DFT results

When La3Si5 (space group Cmcm) is calculated with DFT-r2SCAN, the volume-normalized absorption cross section of a small nanosphere in water (400–700 nm) is 14 μm²/μm³ and the volume-normalized absorption cross section of a small nanosphere in water (700–1350 nm) is 6.5 μm²/μm³. We ran r2SCAN with HSE06 band edges on Rh3Te2 on ZnO(0001) (remark: this method failed its lab check) and found that its barrier height Φ_Bn is -0.63 eV and its barrier height Φ_Bp is 3.13 eV.